Computed values

In3GaSe3S in Pm, sheet, 2 layers by r2SCAN+D4 -> cleaving energy 0.23 J m⁻²
Ca6Pd5Sn in Immm by DFT-r2SCAN -> mean Bader atomic volume of calcium 13.8 Å3, mean Bader atomic volume of palladium 30.6 Å3, mean Bader atomic volume of tin 35.2 Å3